First-principles data

Task: estimate the r²SCAN result for Nb2Ir3Pt3 (space group #69).
Answer: D(E) averaged from about 0.4 eV below to about 0.4 eV above EF 0.549 states/eV per atom, Γ-point frequency of the computational cell's topmost phonon branch 194.2 cm^-1 and enthalpy of mixing ΔH_mix from the Pm-3m end members NbIr3 and NbPt3 -3.009 meV per atom

Task: estimate the PBEsol result for Sc2MnFeCoAl (space group P21/m) (1 + 1 superlattice).
Answer: ΔHf -0.3 eV atom⁻¹

Task: estimate the PBEsol+D3(BJ) result for a free-standing 2D crystal of 4H-gallium monoselenide (number of layers: 2).
Answer: energy of cleavage 0.5 J m⁻²

Q: What does r2SCAN+U give for Cu5SnO4(BO3)2 (space group P21/c)?
A: The shear modulus of elasticity is 54 GPa and the elastic modulus (E) is 139 GPa.

Task: estimate the r²SCAN result for CsPdAlF6 (space group Pnma) (at 300 K).
Answer: κ_lat (a axis) 0.93 W/mK, κL along b 1.8 W/mK and c-axis phonon thermal conductivity kph 0.85 W/mK

Task: estimate the r2SCAN with spin–orbit coupling result for electrons in BaCuP (space group P63/mmc) (remark: The undoped crystal's own electrons and holes change the coefficient by 10 μV/K or more up to 10²⁰ per cm³ at 300 K, up to 10²¹ at 600 K and up to 10²¹ at 900 K, and the second set's often at heavier doping and lower temperature too. Those values, of which some even have their sign reversed, hang on the overlap, and on giving electrons and holes the same relaxation time. r2SCAN can close a real gap. HSE06 gives these bands no gap).
Answer: thermoelectric power at 300 K and a carrier density of 1e+18 cm⁻³ -1 μV K⁻¹, thermoelectric power at 300 K and a carrier density of 1e+19 cm⁻³ -1 μV K⁻¹, thermoelectric power at 300 K and a carrier density of 1e+20 cm⁻³ -3 μV K⁻¹ and thermoelectric power at 300 K and a carrier density of 1e+21 cm⁻³ -19 μV K⁻¹

Q: What does r²SCAN give for Sc4Mg3Au (space group #123)?
A: The density of states at the Fermi energy is 0.68 per eV per atom.

Task: estimate the r²SCAN result for Al4Si2C5 (space group R-3m).
Answer: cell volume per atom 11 Å³ per atom

Q: What does r²SCAN give for a (010)-oriented Be2Ge5N8 surface (space group #31)?
A: The surface energy is 1.2 J m⁻².

Q: What does LDA give for Ru5Ni (space group P-6m2)?
A: The D(E) averaged from about 0.2 eV below to about 0.2 eV above EF is 0.969 states/eV per atom.

Q: What does r²SCAN give for tin triphosphide (space group #166)?
A: The Drude plasma frequency in the a direction is 3.2 eV and the ħω_p,c is 4.5 eV.

Task: estimate the r2SCAN+rVV10 result for CuCd2InSe4 (space group #8).
Answer: cell volume per atom 26 Å³ per atom

Q: What does r²SCAN give for La2Ga3 (space group #63)?
A: The density of states at the Fermi energy is 0.47 per eV per atom.

Q: What does r2SCAN with spin–orbit coupling give for cadmium(II) telluride (space group #181) (remark: The undoped crystal's own electrons and holes change the coefficient by 10 μV/K or more up to 10¹⁹ per cm³ at 900 K, and the second set's often at heavier doping and lower temperature too. Those values hang on the gap, and on giving electrons and holes the same relaxation time. r2SCAN usually makes a gap too narrow. HSE06 gives these bands a gap of 0.81 eV)?
A: The ratio of electrical conductivity to relaxation time at 600 K without doping is 0.014 ×10¹⁸ per Ω m s and the ratio of electrical conductivity to relaxation time at 900 K without doping is 0.16 ×10¹⁸ per Ω m s.

Q: What does r²SCAN give for a (010)-oriented CdNiF4 surface (space group #65) (thickness t = 10.4 Å)?
A: The total magnetic moment per atom is 0.3 μ_B/atom.

Q: What does r²SCAN give for TiNb2Ge2 (space group #127)?
A: The real part of the dielectric function at 633 nm is -0.33 and the imaginary relative permittivity (2nk) at 633 nm is 20.

Task: estimate the r²SCAN result for indium β-alumina (InAl11O17) (temp. 300 K).
Answer: median group velocity vg of the heat carriers in the most thermally resistive direction 2.4 km s⁻¹ and median lifetime of the phonons responsible for heat conduction along the hardest heat-flow direction 4.7 ps

Task: estimate the r²SCAN result for ZrCo2Zn (space group #123).
Answer: Zr 4d orbital occupancy per atom 3.5, centroid of the occupied Zr 4d PDOS (EF = 0) -2.68 eV, Co 3d orbital occupancy per atom 7.9, centroid of the occupied Co 3d PDOS (EF = 0) -2.07 eV, Zn 3d orbital occupancy per atom 9.9 and centroid of the occupied Zn 3d PDOS (EF = 0) -7.21 eV

Task: estimate the r²SCAN result for Li2HfO3 (space group C2/c).
Answer: elastic constant C11 155 GPa, elastic constant C12 62.3 GPa, elastic constant C13 52.8 GPa, elastic constant C22 278 GPa, elastic constant C23 90.4 GPa and elastic constant C33 331 GPa

Q: What does r²SCAN give for Fe3Pd6Au (space group #11)?
A: The magnetization is 0.95 T and the spin polarisation at the Fermi level is -51 %.

Q: What does MACE-MPA-0 (machine-learned potential) give for Li5AgSb2O8 (space group #81)?
A: The modulus of rigidity (Hill average) is 17.16 GPa, the VRH Young's modulus is 46.52 GPa, the Γ-point frequency of the computational cell's topmost phonon branch is 711.2 cm^-1, the Poisson's ratio (Voigt–Reuss–Hill average) is 0.356, the polycrystalline longitudinal sound velocity is 4.229 km s⁻¹ and the aggregate shear-wave velocity VS is 2.001 km s⁻¹.

Task: estimate the r²SCAN result for La4PdAg (space group #124).
Answer: cell volume per atom 31 Å³ per atom

Task: estimate the r2SCAN+rVV10 with HSE06 band edges result for Fm-3m Cu(111) on R-3c IrF3(0001) (remark: this method failed a lab check: a barrier's change between two metals on one substrate).
Answer: ΦBn 2.34 eV and ΦBp 0.891 eV

Q: What does r²SCAN give for a (001)-oriented σ-Ta2Al surface (outermost layer 4 Ta, subsurface Ta6Al5)?
A: The work function is 3.6 eV.

Q: What does r²SCAN give for PSN (space group #225) (same cell size and shape as Pb2AlNbO6)?
A: The lowest zone-centre optic mode frequency (negative when imaginary) is -189.4 cm^-1, the mean clamped-ion dielectric constant is 6.423, the direction-averaged n(0) is 2.534 and the extraordinary minus ordinary refractive index is 0.000.

Q: What does r²SCAN give for CdPd2F6 (space group #2)?
A: The Pd–F nearest-neighbor distance is 1.95 Å and the Cd–F nearest-neighbor distance is 2.18 Å.

Q: What does r²SCAN give for half-Heusler ZrPtSn (temp. 600 K)?
A: The cutoff frequency for 50% of the phonon heat transport is 68 cm^-1 and the cutoff frequency for 90% of the phonon heat transport is 146 cm^-1.

Task: estimate the r²SCAN result for a (0001)-oriented dimagnesium silicate surface (space group #164) (outermost layer a half layer of Mg, subsurface O).
Answer: surface energy 2.1 J m⁻²

Task: estimate the r2SCAN+rVV10 with HSE06 band edges result for Se-site F (F(Se)) in InSbSe (space group #8) (at (0.89, 0, 0.22) on Wyckoff site 2a, growth optimized to form this defect) (remark: further charges may be stable).
Answer: formation energy (charge +1, Fermi level at VBM) 0.46 eV, formation energy (charge 0, Fermi level at VBM) 1.56 eV and formation energy (charge -1, Fermi level at VBM) 2.52 eV

Q: What does r²SCAN give for Mn5PdPt4 (space group #12)?
A: The cell volume per atom is 15 Å³ per atom.

Task: estimate the r2SCAN+U result for Fe7(AsO4)6 (space group #2).
Answer: highest spin moment in any atom-centred sphere 3.95 Bohr magnetons

Q: What does r2SCAN+rVV10 with HSE06 band edges give for P21 HfZrO4(001) [ferroelectric hafnia (100)] on R-3c RhF3(01-12)?
A: The Ev(HfZrO4) - Ev(RhF3) is 0.08 eV and the Ec(HfZrO4) - Ec(RhF3) is 2.59 eV.